Compound	Space group	Functional	Result
TiSc2O5	Cmc21	r2SCAN	unit cell volume (32 atoms) 399.4 Å³; volume per atom 12.48 Å³
Ag2Au4Y	I4/mmm	WC	unit cell volume (Z = 2) 266.1 Å³; volume per atom 19.01 Å³
HfNaRbF6	P4/nmm	PBEsol	unit cell volume (Z = 2) 323.1 Å³; volume per atom 17.95 Å³
Ca3SnF2	Cmcm	HSE06	unit cell volume (24 atoms) 554.4 Å³
Bi2Ca3Sb	P63/mcm	r2SCAN+rVV10	unit cell volume (Z = 2) 402.2 Å³
AlZr3C2 MAX phase	P63/mmc	PBE	unit cell volume 192.4 Å³; number of atoms in the cell 12
lithium copper vanadate	Imma	B3LYP	unit cell volume (28 atoms) 301.8 Å³
Si2Sn	P4/nmm	PBEsol	unit cell volume 141.3 Å³; number of atoms in the cell 6; volume per atom 23.54 Å³
magnesium metasilicate	Pbcn	r2SCAN	unit cell volume (40 atoms) 430.0 Å³
Fe2Ni3	I4/mmm	r2SCAN	unit cell volume (10 atoms) 110.3 Å³; volume per atom 11.03 Å³
Rh6CaAs4	P-6m2	r2SCAN	unit cell volume 170.7 Å³; number of formula units Z 1
Sn2Cd4SeS7	Pm	PBEsol	unit cell volume 365.8 Å³; number of formula units Z 1
anatase-type SnO2	I41/amd	MS-B86bl	unit cell volume (12 atoms) 168.1 Å³
copper(I) dicyanamide	Cmcm	r2SCAN+rVV10	unit cell volume (Z = 4) 304.6 Å³
UBaO2Br6	P1	r2SCAN	unit cell volume (10 atoms) 335.2 Å³
SnCdPb3S5	R3m	PET-OMat-S (machine-learned potential)	unit cell volume (hexagonal axes, Z = 3) 759.5 Å³
cesium hexafluoroosmate(V)	R-3	SevenNet-0 (machine-learned potential)	unit cell volume (hexagonal axes, Z = 3) 455.8 Å³
In24GeSi23O72	P312	r2SCAN	unit cell volume (Z = 1) 1607 Å³
Al3GaSb2Bi2	Fmm2	HSE06	unit cell volume 978.7 Å³; number of formula units Z 4
CaGeTe2	P4/mmm	PBEsol	unit cell volume 114.8 Å³; number of formula units Z 1
BiInF6	R-3	PBEsol	unit cell volume (hexagonal axes, 24 atoms) 442.0 Å³; volume per atom 18.42 Å³
PbS3	P-421m	r2SCAN+rVV10	unit cell volume 175.9 Å³; number of formula units Z 2; volume per atom 21.99 Å³
Tl4FrF5	C2/m	r2SCAN	unit cell volume (Z = 2) 464.0 Å³
SnGe7	P3m1	LDA	unit cell volume 191.7 Å³; number of formula units Z 1; volume per atom 23.97 Å³